First-principles data

Sr2AgSn3 (Pmm2), 119Sn Mössbauer spectrum | r²SCAN | mean isomer shift against CaSnO3 or SnO2 1.96 mm/s
CaBiO<sub>5</sub>N (#44) | r2SCAN+rVV10 | mean Bader basin volume (Ca) 14.4 Å³ | mean Bader basin volume (Bi) 19.5 Å³ | mean Bader basin volume (N) 6.2 Å³ | mean Bader basin volume (O) 15.1 Å³
Co3(AsO4)2 (I-4) | r2SCAN+U | electrons per atom (filled shells, Co 3d) 7.2 | band centre from the valence band top (filled shells, Co 3d) -2.63 eV | electrons per atom (filled shells, As 4s) 0.5 | band centre from the valence band top (filled shells, As 4s) -9.64 eV | electrons per atom (filled shells, As 4p) 1.2 | band centre from the valence band top (filled shells, As 4p) -5.84 eV
Pd<sub>2</sub>Se<sub>3</sub> (#167) | r²SCAN | bulk modulus 101 GPa
AgVTi (#139) | r²SCAN | absorption of a small sphere in water (400 to 700 nm) 13 μm²/μm³ | absorption of a small sphere in water (700 to 1350 nm) 4.2 μm²/μm³
InPdNi<sub>4</sub> (#216) | r²SCAN | mean Bader charge (Ni) -0.11 e | mean Bader charge (Pd) -0.33 e | mean Bader charge (In) 0.77 e
SmAuSn (P63mc) | r²SCAN | bulk modulus 84 GPa
samarium tantalate (SmTaO<sub>4</sub>) (#15) | r²SCAN | nearest neighbours (Ta–O) 1.86 Å | nearest neighbours (Sm–O) 2.36 Å